When orthorhombic LaO2 (space group Amm2, orthorhombic) is calculated with optB88-vdW, the cell volume V is 188.4 Å³ and the number of atoms in the cell is 12.
When monoclinic Li3PSeS3 (space group Cm, monoclinic) is calculated with MACE-MPA-0+D3(BJ) (machine-learned potential), the cell volume V is 307.1 Å³, the number of atoms in the cell is 16 and the volume per atom is 19.19 Å³.
We ran r2SCAN+rVV10 on monoclinic LaFe2Si (space group C2/m, monoclinic) and found that its cell volume V (Z = 2) is 148.6 Å³.
When orthorhombic Eu2Rh4Pt3In16 (space group Cmmm, orthorhombic) is calculated with PBE+U, the cell volume V is 1132 Å³ and the number of atoms in the cell is 50.
When orthorhombic Mg2SnS3 (space group Immm, orthorhombic) is calculated with DFT (PBEsol), the cell volume V (Z = 2) is 238.2 Å³.
We ran r2SCAN meta-GGA on monoclinic Cu2CoIrS4 (space group Pm, monoclinic) and found that its cell volume V (8 atoms) is 137.6 Å³ and its volume per atom is 17.21 Å³.
When monoclinic Li4ZnNpO6 (space group C2, monoclinic) is calculated with r2SCAN meta-GGA, the cell volume V (24 atoms) is 235.2 Å³.
We ran r2SCAN meta-GGA on hexagonal Li3PdCu3 (space group P63/m, hexagonal) and found that its cell volume V (14 atoms) is 176.8 Å³ and its volume per atom is 12.63 Å³.
We ran r2SCAN meta-GGA on orthorhombic NbPd7 (space group Cmmm, orthorhombic) and found that its cell volume V (Z = 2) is 241.8 Å³.
We ran TPSS on Ni2Sn (space group Fd-3m) and found that its cell volume V (24 atoms) is 330.8 Å³ and its volume per atom is 13.78 Å³.
We ran SevenNet-l3i5 (machine-learned potential) on L21 AlTaFe2 and found that its cell volume V (16 atoms) is 206.0 Å³.
We ran r2SCAN meta-GGA on tetragonal K2SiBrI5 (space group I4mm, tetragonal) and found that its cell volume V (Z = 2) is 696.0 Å³.
When AlB2-type terbium diboride is calculated with B3LYP, the cell volume V is 37.44 Å³, the number of formula units Z is 1 and the volume per atom is 12.48 Å³.
We ran HSE06 hybrid DFT on triclinic Sr2CrN3 (space group P-1, triclinic) and found that its cell volume V (12 atoms) is 185.3 Å³.
When MgBr2 (space group P-3m1) is calculated with r2SCAN+rVV10, the cell volume V (3 atoms) is 79.47 Å³.
When rhombohedral CdSnS3 (space group R3m, rhombohedral) is calculated with PBE+D3(BJ), the cell volume V (hexagonal axes) is 324.8 Å³, the number of atoms in the cell is 15 and the volume per atom is 21.65 Å³.